DFT results

Y2Mg3In4 (Cmce) / r2SCAN / interband ε_2 at 0.5 eV 87 / interband ε_2 at 0.75 eV 46 / interband ε_2 at 1 eV 42 / interband ε_2 at 1.25 eV 38 / interband ε_2 at 1.5 eV 30 / interband ε_2 at 2 eV 22
MgRh2In (Fm-3m) / r2SCAN / ⟨V_Bader⟩(Mg) 5.2 Å^3 / ⟨V_Bader⟩(Rh) 20.8 Å^3 / ⟨V_Bader⟩(In) 15.6 Å^3
CrNiRh2 (I4/mmm) / r2SCAN / chromium electric field gradient (V_zz) 1.92 ×10²¹ V/m² / electric field gradient asymmetry η at the chromium nucleus 0.31 / magnitude of the Cr quadrupole coupling constant 6.97 MHz / highest Cr NQR frequency 3.54 MHz / nickel electric field gradient (V_zz) 1.76 ×10²¹ V/m² / electric field gradient asymmetry η at the nickel nucleus 0.52
Be(H2PO2)2 (beryllium phosphinate) (P41212) / r²SCAN+rVV10 / conduction-band effective mass 3.80 mₑ
Mg4Zn3Sn (P4/mmm) / r2SCAN / E_f -0.06 eV atom⁻¹
LiSmTe2 (R-3m) / HSE06 (remark: 4f levels left out) / calculated smallest direct band-gap energy E_g,dir 2.72 eV
Ni2Si3(10-13) slab (P63/mmc), outermost layer Ni, subsurface NiSi / r2SCAN / mean in-plane tensile surface stress -1.4 N/m
non-crystalline TiO2, F_O, site-to-site average / r2SCAN (remark: the same calculation in HSE06 failed its lab check; a learned potential made the glass) / (0/1+) level relative to the valence band maximum 2.87 eV / (1−/0) level relative to the valence band maximum 2.88 eV / (1−/1+) level relative to the valence band maximum 2.88 eV
Tb7FeI12(10-10) slab (R-3), outermost layer I, subsurface I, I, Tb, I, Tb, I, I, Tb and TbFe / r²SCAN+rVV10 / slab IP (E_vac minus highest occupied eigenvalue) 4.01 eV / mean in-plane tensile surface stress -0.1 N/m
SrMgPd2Ge2 (P-3m1) / r2SCAN / DOS at the Fermi level 0.40 per eV per atom
monolayer WSSe (Se side down) on TiN(100) / r²SCAN+rVV10 with HSE06 band edges (remark: this method failed a lab check: a barrier's change between two contacts, against spectra) / n-type Schottky barrier height 0.278 eV / p-type Schottky barrier height 1.652 eV
CsCo2AsBr8 (R-3) / r²SCAN+U+rVV10 / magnitude of the Co quadrupole coupling constant 10.3 MHz / highest Co NQR frequency 2.20 MHz / arsenic electric field gradient (V_zz) 0.136 ×10²¹ V/m² / electric field gradient asymmetry η at the arsenic nucleus 0.00 / magnitude of the As quadrupole coupling constant 1.02 MHz / highest As NQR frequency 0.511 MHz
SrPd3Pt2 (P6/mmm) / r2SCAN / interband ε_2 at 3 eV 9.5 / interband ε_2 at 5 eV 4.9
Eu8(CN)(CN2)3I9 (P3m1) / r²SCAN+rVV10 / hull distance 4 meV/atom / cohesive energy 4.83 eV atom⁻¹ / ρ 5.63 g/cc / energy of formation including the spin-orbit interaction -1.370 eV atom⁻¹
Cu2ZnGeTe3S (Cm) / r²SCAN+rVV10 / bulk modulus B 63 GPa
ordered BaPdTe0.75Se0.25 (Imm2) / r2SCAN / calculated direct band gap 0.167 eV
ZrTiPd (I4mm) / PBEsol / min. optical phonon freq. at Γ (imag. as negative) 132.2 cm^-1
HfCo5 (F-43m) / r2SCAN / absolute value of the spin moment μ_S at the Hf site (SOC included) 0.34 μ_B / net μ_spin (SOC) 7.66 μB per formula unit
HfZrTiNi3PdAs4 (Pm) / HSE06+SOC / σ/τ (no doping, third principal direction, T = 300 K) 8.7 ×10¹⁸ per Ω m s / σ/τ (no doping, third principal direction, T = 600 K) 11 ×10¹⁸ per Ω m s / σ/τ (no doping, third principal direction, T = 900 K) 13 ×10¹⁸ per Ω m s
C15H19NO3 (P21) / r²SCAN+rVV10 / hull distance 164 meV/atom / cohesive energy 4.78 eV atom⁻¹ / ρ 1.38 g/cc
Y3WB7 (Cmcm) / r2SCAN / unscreened Drude ħω_p 1.63 eV / lowest principal unscreened plasma frequency 1.45 eV / lowest plasmon energy 18.88 eV / fraction of incident sunlight absorbed by an opaque specimen 54 % / T_lum (film thickness 10 nm) 31 % / hyperbolic window width 0.00 eV
ordered Ga0.5Al0.5N (P3m1) / AFQMC on the volume (with the RPA's size correction) / bulk modulus K calculated with AFQMC 199 GPa / volume from auxiliary-field quantum Monte Carlo 10.99 Å^3/atom / volume correction ΔV/V from AFQMC 0.8 %
CsTlWBr6 (P-31c) / r²SCAN+U+rVV10 / ⟨V_Bader⟩(Cs) 39.3 Å^3 / ⟨V_Bader⟩(Tl) 34.8 Å^3 / ⟨V_Bader⟩(W) 14.5 Å^3 / ⟨V_Bader⟩(Br) 40.0 Å^3
Tc3Se4Cl (P-1) / r²SCAN+rVV10 / m_e* (9° from [100]) 0.53 mₑ / m_e* at 14° from b 2.4 mₑ / electron effective mass m_e* at 7° from the (001) normal 12 mₑ